When TaFe2B2 (I4/mmm) is calculated with r2SCAN+SOC, the orbital moment per Ta atom (M ∥ c) is 0.010 μ_B, the orbital moment per Fe atom (M ∥ c) is 0.039 μ_B, the orbital moment per B atom (M ∥ c) is 0.003 μ_B, the tantalum orbital moment m_orb for S ∥ a is 0.005 μ_B and the iron orbital moment m_orb for S ∥ a is 0.058 μ_B. When SnN₂F₂ (Cm) is calculated with r2SCAN+rVV10, the ΔHf is -1.34 eV/atom. We ran r2SCAN+rVV10 with HSE06 band edges on the SnO₂ (101)/BeSiN₂ (100) heterointerface and found that its VBO (SnO₂ relative to BeSiN₂) is -0.64 eV and its CBO (SnO₂ relative to BeSiN₂) is -4.29 eV. When arsenopyrite-type RuSbTe (P21/c) is calculated with r2SCAN, the highest principal lattice thermal conductivity (LTC) at 300 K from an r2SCAN phonon BTE calculation is 18.38 W m⁻¹ K⁻¹. We ran HSE06 on Au₃CuAg₄Sb₄ (I-42m) and found that its average DOS within approximately ±0.4 eV of the Fermi level is 0.260 states/eV per atom. When Ti3In3Al2 (P-62m) is calculated with LDA (VWN), the average DOS within approximately ±0.2 eV of the Fermi level is 0.875 states/eV per atom. When Ga₂Zn₂CaBa (P-3m1) is calculated with r2SCAN, the electronic density of states at the Fermi level N(EF) is 0.37 per eV per atom. We ran r2SCAN on β-Lu₂Si₂O₇ and found that its temperature coefficient of the valence band edge at 300 K (fixed lattice) is 0.67 meV/K, its zero-point shift ΔE_VBM without lattice expansion is 421 meV and its phonon-induced shift of the valence band top at T = 300 K in a fixed cell is 532 meV. We ran r2SCAN on NiCo₃Mg₂ (R-3m) and found that its G-modulus is 56.5 GPa, its tensile modulus is 147 GPa, its ν is 0.30, its crystallographic density Dx is 5.95 g cm⁻³, its bulk modulus of elasticity is 123 GPa and its universal anisotropy index A^U is 0.32. We ran PBEsol on IrTi (Cmmm) and found that its vL (polycrystal) is 5.097 km s⁻¹, its aggregate shear-wave velocity VS is 2.444 km s⁻¹ and its θD from elastic constants is 335.0 K. When CaSn4Se5 (Immm) is calculated with r2SCAN+SOC (remark: The undoped crystal's own electrons and holes change the coefficient by 10 μV/K or more up to 10¹⁸ per cm³ at 300 K, up to 10¹⁹ at 600 K and up to 10¹⁹ at 900 K, and the second set's often at heavier doping and lower temperature too. Those values hang on the gap, and on giving electrons and holes the same relaxation time. r2SCAN usually makes a gap too narrow. HSE06 gives these bands a gap of 0.23 eV), the undoped electrical conductivity over relaxation time at 300 K is 0.12 ×10¹⁸ per Ω m s, the undoped electrical conductivity over relaxation time at 600 K is 1.1 ×10¹⁸ per Ω m s and the undoped electrical conductivity over relaxation time at 900 K is 3.1 ×10¹⁸ per Ω m s. When Nb (100)/1L MoS₂ is calculated with r2SCAN+rVV10 (remark: the sheet didn't stay whole), the unrelaxed W_sep is 3.13 J/m2, the equilibrium interlayer distance deq is 2.05 Å, the contact work function is 3.65 eV and the ΔE_vac on adding the sheet is 1.29 eV. When the neutral zirconium self-interstitial in Zr₅Sb₃ (P6₃/mcm) (cell size N_atoms = 32) is calculated with r2SCAN, the average DOS within approximately ±0.4 eV of the Fermi level is 0.693 states/eV per atom. When MgIr₂Sc₄ (R-3m) is calculated with PET-OMAD-S (machine-learned potential) (remark: without LO-TO splitting), the highest phonon wavenumber at q = 0 (without LO–TO splitting) is 308 cm^-1. When RbIrTe2 (R-3m) is calculated with PBEsol, the ΔHf is -0.51 eV/atom. When CoCr₂ (Fd-3m) is calculated with HSE06, the mean atomic volume is 11.0 Å³/atom. We ran r2SCAN on Na₂Er₂O₇B₂ (P2₁/c) (remark: 4f levels left out) and found that its formation energy relative to the convex hull is 0.0 meV atom⁻¹ and its crystallographic density Dx is 5.89 g cm⁻³. We ran r2SCAN on Ni₈Sc₃Y (P3m1) and found that its average net Bader charge per Y atom is 1.50 e, its average net Bader charge per Sc atom is 1.49 e and its average net Bader charge per Ni atom is -0.75 e. When Al₆AuCuY₂ (P4mm) is calculated with PBEsol+SOC, the EPC constant λ is 0.25, the relative contribution of the three lowest phonon branches to λ is 26 %, the superconducting critical temperature Tc is 0.00 K, the superconducting Tc from anisotropic theory is 0.00 K, the electronic heat capacity coefficient renormalised by electron-phonon coupling is 7.6 mJ/(K² mol of formula units) and the DOS at EF summed over both spin channels is 0.26 per eV per atom. We ran r2SCAN+rVV10 on a neutral sulfur vacancy in BaS₆ (Pbca) (Wyckoff position 8c at (0.17, 0.2, 0.96), S-rich limit) and found that its unrelaxed defect formation energy is 0.57 eV and its change in total magnetization is 0.0 μ_B. When C22H24S2 (P-1) is calculated with PBEsol+D3(BJ), the calculated direct band gap is 2.753 eV. When Cd₂MgS₃ (I-4m2) (+1.5% [001] uniaxial strain) is calculated with TASK, the calculated direct band gap is 3.283 eV. We ran r2SCAN on Ga₃Ru₂Ca (Cmcm) and found that its unscreened Drude plasma frequency ħω_p is 3.74 eV, its minimum unscreened plasma energy over polarizations is 2.77 eV, its lowest bulk plasmon energy is 14.46 eV, its plasmonic quality factor −ε1/ε2 at 633 nm is 0.55, its αs (opaque sample) is 41 % and its luminous transmittance of a 10 nm thick film is 43 %. We ran r2SCAN on Zn₃Ti₄Zr₂N₃ (C2/c) and found that its local magnetic moment on Zr is 0.10 μ_B.